First-principles data

| compound | symmetry | method | result |
|---|---|---|---|
| Ca3La3Pt4 | Amm2 | r²SCAN | volume-normalised absorption cross-section of a small spherical particle in water over 400–700 nm 21 μm²/μm³; volume-normalised absorption cross-section of a small spherical particle in water over 700–1350 nm 5.9 μm²/μm³ |
| KZnSF | #186 | r²SCAN | effective mass of holes in the a–b plane 0.61 m_0 |
| KLi2SbCl6 | R-3 | r2SCAN+rVV10 | principal EFG component V_zz at the K site -1.51 ×10²¹ V/m²; EFG asymmetry parameter η at the K site 0.00; magnitude of e²qQ/h at the K site 2.21 MHz; highest ν_NQR(K) 1.10 MHz; principal EFG component V_zz at the Li site 0.00 ×10²¹ V/m²; principal EFG component V_zz at the Sb site 0.97 ×10²¹ V/m² |
| YTiSb | #139 | r²SCAN | Y 4d contribution to N(E_F) in states per eV per Y atom 0.75; Ti 3d contribution to N(E_F) in states per eV per Ti atom 0.88; Sb 5s contribution to N(E_F) in states per eV per Sb atom 0.003; Sb 5p contribution to N(E_F) in states per eV per Sb atom 0.057 |